Computed values

UPbBa2S6 (space group C2/m) | r2SCAN+rVV10 | 5p orbital population per Ba atom (occupied states) 6.0 | centroid of the occupied Ba 5p PDOS (E_VBM = 0) -12.60 eV | 6s orbital population per Pb atom (occupied states) 1.9 | centroid of the occupied Pb 6s PDOS (E_VBM = 0) -6.73 eV | 6p orbital population per Pb atom (occupied states) 1.6 | 6d orbital population per U atom (occupied states) 3.0
Ni3Mg2Si2 (space group Pmma) | r2SCAN | 3d orbital population per Ni atom (occupied states) 9.0 | Ni 3d-band center vs. EF (occupied states) -2.29 eV | 3p orbital population per Si atom (occupied states) 3.6 | Si 3p-band center vs. EF (occupied states) -3.78 eV